r2SCAN gives InZr₅S₈ (space group No. 8) an E above hull of 55 meV per atom, a cohesive energy of the solid of 5.56 eV/atom, a DOS at the Fermi level of 0.51 per eV per atom, a γ_band of 16.8 mJ/(mol K²) and a crystal density of 4.40 g/cm3.

r2SCAN+rVV10 predicts that CuS₂BrO₈ (space group No. 12) has an E above hull of 86 meV per atom, a cohesive energy of the solid of 3.84 eV/atom, a DOS at the Fermi level of 0.26 per eV per atom, a γ_band of 7.4 mJ/(mol K²) and a crystal density of 3.15 g/cm3.

r2SCAN+rVV10 gives Ba₃Pt₂Sb₃ (space group No. 63) an E above hull of 26 meV per atom, a cohesive energy of the solid of 4.50 eV/atom, a DOS at the Fermi level of 0.24 per eV per atom, a γ_band of 4.48 mJ/(mol K²), a crystal density of 7.77 g/cm3 and an E_form (SOC) of -1.065 eV/atom.

r2SCAN gives Sc₆TeSe₅ (space group No. 12) an E above hull of 56 meV per atom, a cohesive energy of the solid of 4.96 eV/atom, a DOS at the Fermi level of 0.57 per eV per atom, a γ_band of 16.1 mJ/(mol K²), a crystal density of 5.16 g/cm3 and an E_form (SOC) of -1.702 eV/atom.

r2SCAN+rVV10 gives Hg₂SnGeAs₄ (space group No. 82) an E above hull of 38 meV per atom, a cohesive energy of the solid of 2.67 eV/atom, a DOS at the Fermi level of 0.004 per eV per atom, a γ_band of 0.072 mJ/(mol K²), a crystal density of 6.98 g/cm3 and an E_form (SOC) of -0.026 eV/atom.

r2SCAN gives Hf₂VFe₃ (space group No. 166) an E above hull of 10 meV per atom, a cohesive energy of the solid of 5.43 eV/atom, a DOS at the Fermi level of 0.68 per eV per atom, a γ_band of 9.60 mJ/(mol K²), a crystal density of 10.72 g/cm3 and an E_form (SOC) of -0.201 eV/atom.

r2SCAN predicts that Sc2Rh (space group I4/mcm) has an E above hull of 29 meV per atom, a cohesive energy of the solid of 5.21 eV/atom, a DOS at the Fermi level of 1.01 per eV per atom, a γ_band of 7.11 mJ/(mol K²) and a crystal density of 5.34 g/cm3.

r2SCAN gives LaMg6Zn6 (space group Immm) an E above hull of 0.0 meV per atom, a cohesive energy of the solid of 1.97 eV/atom, a DOS at the Fermi level of 0.27 per eV per atom, a γ_band of 8.2 mJ/(mol K²) and a crystal density of 4.60 g/cm3.

r2SCAN gives BaZn₅ (space group No. 63) an E above hull of 0.0 meV per atom, a cohesive energy of the solid of 1.83 eV/atom, a DOS at the Fermi level of 0.37 per eV per atom, a γ_band of 5.16 mJ/(mol K²) and a crystal density of 6.54 g/cm3.

r2SCAN predicts that Fe₄NiRh (space group No. 12) has an E above hull of 46 meV per atom, a cohesive energy of the solid of 4.89 eV/atom, a DOS at the Fermi level of 0.80 per eV per atom, a γ_band of 11.28 mJ/(mol K²) and a crystal density of 8.69 g/cm3.

r2SCAN+U gives Ba₃Ta₂MoO₉ (space group No. 164) an E above hull of 54 meV per atom, a DOS at the Fermi level of 0.12 per eV per atom, a γ_band of 4.3 mJ/(mol K²), a crystal density of 8.09 g/cm3 and an E_form (SOC) of -3.143 eV/atom.

r2SCAN gives NbNi9As2 (space group P4/mmm) an E above hull of 65 meV per atom, a cohesive energy of the solid of 4.66 eV/atom, a DOS at the Fermi level of 0.47 per eV per atom, a γ_band of 13.3 mJ/(mol K²) and a crystal density of 9.24 g/cm3.

r2SCAN gives MoNi₉Ge₂ (space group No. 123) an E above hull of 40 meV per atom, a cohesive energy of the solid of 4.75 eV/atom, a DOS at the Fermi level of 0.79 per eV per atom, a γ_band of 22.3 mJ/(mol K²) and a crystal density of 9.48 g/cm3.

r2SCAN predicts that Sc4ZrCu (space group P4/mmm) has an E above hull of 64 meV per atom, a cohesive energy of the solid of 4.33 eV/atom, a DOS at the Fermi level of 1.21 per eV per atom, a γ_band of 17.16 mJ/(mol K²) and a crystal density of 4.18 g/cm3.

r2SCAN gives Zr5Hg3 (space group P4/mmm) an E above hull of 20 meV per atom, a cohesive energy of the solid of 3.94 eV/atom, a DOS at the Fermi level of 0.89 per eV per atom, a γ_band of 16.72 mJ/(mol K²), a crystal density of 10.01 g/cm3 and an E_form (SOC) of -0.265 eV/atom.

r2SCAN gives La₂MnZn₃Ge₄ (space group No. 115) an E above hull of 38 meV per atom, a cohesive energy of the solid of 3.63 eV/atom, a DOS at the Fermi level of 0.38 per eV per atom, a γ_band of 9.0 mJ/(mol K²) and a crystal density of 6.85 g/cm3.

r2SCAN predicts that Ba₂Mg₂Al₁₅ (space group No. 166) has an E above hull of 29 meV per atom, a cohesive energy of the solid of 3.35 eV/atom, a DOS at the Fermi level of 0.36 per eV per atom, a γ_band of 16.1 mJ/(mol K²) and a crystal density of 3.17 g/cm3.

r2SCAN predicts that BaGaAl (space group C2) has an E above hull of 55 meV per atom, a cohesive energy of the solid of 3.23 eV/atom, a DOS at the Fermi level of 0.27 per eV per atom, a γ_band of 1.92 mJ/(mol K²) and a crystal density of 4.40 g/cm3.

r2SCAN gives Ta₂NbRuPt₂ (space group No. 51) an E above hull of 109 meV per atom, a cohesive energy of the solid of 7.17 eV/atom, a DOS at the Fermi level of 0.68 per eV per atom, a γ_band of 9.66 mJ/(mol K²), a crystal density of 16.21 g/cm3 and an E_form (SOC) of -0.508 eV/atom.

r2SCAN predicts that La₄PdSn (space group No. 11) has an E above hull of 72 meV per atom, a cohesive energy of the solid of 4.44 eV/atom, a DOS at the Fermi level of 1.04 per eV per atom, a γ_band of 14.76 mJ/(mol K²), a crystal density of 7.04 g/cm3 and an E_form (SOC) of -0.594 eV/atom.

r2SCAN gives Ca₄MgIr (space group No. 15) an E above hull of 37 meV per atom, a cohesive energy of the solid of 3.08 eV/atom, a DOS at the Fermi level of 0.61 per eV per atom, a γ_band of 8.64 mJ/(mol K²), a crystal density of 3.33 g/cm3 and an E_form (SOC) of -0.209 eV/atom.

r2SCAN gives Tb₅Rh₄Ge₁₀ (space group No. 127) an E above hull of 4 meV per atom, a DOS at the Fermi level of 0.35 per eV per atom, a γ_band of 15.8 mJ/(mol K²) and a crystal density of 8.85 g/cm3.

r2SCAN predicts that Ba₁₆Pt₃Au₅ (space group No. 8) has an E above hull of 0.0 meV per atom, a cohesive energy of the solid of 3.41 eV/atom, a DOS at the Fermi level of 0.54 per eV per atom, a γ_band of 30.5 mJ/(mol K²), a crystal density of 5.44 g/cm3 and an E_form (SOC) of -0.611 eV/atom.

r2SCAN gives Sr2Zn3Al (space group P-6m2) an E above hull of 21 meV per atom, a cohesive energy of the solid of 2.18 eV/atom, a DOS at the Fermi level of 0.64 per eV per atom, a γ_band of 9.06 mJ/(mol K²) and a crystal density of 4.32 g/cm3.